DFT results

Calculations on Si2CGe (P3m1) with r2SCAN+SOC yield a volume of the unit cell (4 atoms) of 60.86 Å³ and a volume per atom of 15.21 Å³.
With B3PW91, we obtain for Li₂MgGeSe₂S₂ (C2) a volume of the unit cell of 365.6 Å³ and a number of formula units Z of 2.
Calculations on Pt₃Au (Pm3̄m) with GGA-PBEsol yield a volume of the unit cell of 61.88 Å³, a number of formula units Z of 1 and a volume per atom of 15.47 Å³.
Calculations on Pd₆Ge₂Si (P6̄) with MACE-MPA-0 (machine-learned potential) yield a volume of the unit cell of 136.8 Å³, a number of formula units Z of 1 and a volume per atom of 15.20 Å³.
Calculations on MgCd₄SeTe₄ (Imm2) with GGA-PBEsol yield a volume of the unit cell of 651.4 Å³ and a number of formula units Z of 2.
Calculations on Cs₂ZnS₂O₆ (R3̄m) with PW91 yield a volume of the unit cell (hexagonal axes) of 608.3 Å³, a number of atoms in the cell of 33 and a volume per atom of 18.43 Å³.
With r2SCAN+D4, we obtain for SbOCl₅ (P1̄) a volume of the unit cell of 354.5 Å³ and a number of formula units Z of 2.
With r2SCAN+U, we obtain for La₂TbTiO₆ (Pmn2₁) a volume of the unit cell (Z = 8) of 1121 Å³ and a volume per atom of 14.01 Å³.
Calculations on α-Sr2CrO4 (I4/mmm) with PET-OMat-S (machine-learned potential) yield a volume of the unit cell of 188.3 Å³ and a number of atoms in the cell of 14.
With PBE+D3(BJ), we obtain for NbReS₄ (P6̄m2) a volume of the unit cell (6 atoms) of 106.4 Å³.
With GGA-PBEsol, we obtain for Ag₂HgSn (F4̄3m) a volume of the unit cell (16 atoms) of 323.6 Å³.
With r²SCAN, we obtain for MgAl₂SnN₄ (Pmn2₁) a volume of the unit cell (16 atoms) of 192.3 Å³.